{"compound": "hexagonal La2O3", "space_group": "No. 164", "system": "La-site Al adjacent to O-site N (Al_La–N_O)", "method": "HSE06 hybrid DFT", "remark": "the host may rearrange around Al_La–N_O(+7); Al_La–N_O(+7) may not be converged; the host may rearrange around N_O(+7); N_O(+7) may not be converged", "association energy for Fermi level at the host's own trapped hole's level (positive = bound) [eV]": 1.25}
{"compound": "barium tin sulfide (Ba2SnS4)", "space_group": "No. 40", "method": "r²SCAN and r²SCAN+rVV10", "high-frequency dielectric constant": 4.71, "vibrational part of the static dielectric constant": 5.77, "optical index n": 2.17, "Δn": 0.086, "normal-incidence reflectivity from ε_∞": 0.136, "α_el [Å³ per formula unit]": 27.7}
{"compound": "strontium actinium aluminum sulfide (SrAcAlS4)", "space_group": "No. 11", "method": "r²SCAN+rVV10 shifted to the HSE06 gap", "long-wavelength index of refraction": 2.23, "high-frequency dielectric constant": 4.98, "n at 589 nm": 2.31, "birefringence Δn at long wavelengths": 0.045, "birefringence at a wavelength of 589 nm": 0.044, "Abbe coefficient": 20}
{"compound": "largely disordered MoSr in contact with a-HfSiO4, with 2 interfacial O atoms per nm²", "method": "r²SCAN with HSE06 band edges", "remark": "a learned potential made the glass; doubtful", "p-type SBH [eV]": 5.21}
{"compound": "Sc3NiCu2Al3 intermetallic", "space_group": "No. 189", "method": "r2SCAN meta-GGA", "mean Bader effective charge Q_B of Sc [e]": 1.53, "mean Bader effective charge Q_B of Ni [e]": -2.98, "mean Bader effective charge Q_B of Cu [e]": -1.91, "mean Bader effective charge Q_B of Al [e]": 0.73}
{"compound": "Rh", "space_group": "Cmcm", "method": "r2SCAN meta-GGA", "average Bader volume of Rh [Å^3]": 13.9}
{"compound": "As3Be2PSn2", "space_group": "No. 5", "system": "(001) plane strained biaxially by +3%, remaining dimensions unchanged", "method": "DFT (PBEsol)", "lowest zone-center optical phonon frequency (negative if imaginary) [1/cm]": 83.37}
{"compound": "rhodium gallium germanide (Rh4Ga3Ge)", "space_group": "No. 123", "method": "r2SCAN meta-GGA", "rhodium electric field gradient (V_zz) [×10²¹ V/m²]": 2.36, "Rh-site field-gradient asymmetry parameter": 0.78, "germanium electric field gradient (V_zz) [×10²¹ V/m²]": -2.92, "Ge-site field-gradient asymmetry parameter": 0.00, "magnitude of the Ge quadrupole coupling constant [MHz]": 13.9, "highest pure quadrupole resonance frequency of germanium [MHz]": 2.31}